Computed values

ML HfS₂/W(110) | r2SCAN+rVV10 (remark: the sheet didn't stay whole) | rigid work of separation: 2.38 J m-2 | height of the monolayer above the substrate surface: 2.05 Å | contact work function: 4.94 eV | change in E_vac after adding the 2D layer: -0.110 eV